Computed values

formula & symmetry & system & functional & result \\
\hline
monoclinic NaSrBO$_3$ & P2$_1$/c & $\mathrm{H_{i}}$ & r2SCAN, against HSE06's band edges & defect's donor level, below the conduction-band bottom 2.45 eV; defect's acceptor level, above the valence-band top 3.23 eV; defect's deepest level, from the nearer band edge 2.45 eV; formation energy of interstitial H⁺ at the valence-band top, from H2 gas -1.39 eV \\
orthorhombic CrNi$_2$Rh & Pmm2 & - & r2SCAN & mean Bader basin volume (Cr) 9.8 Å³; mean Bader basin volume (Ni) 11.3 Å³; mean Bader basin volume (Rh) 15.2 Å³ \\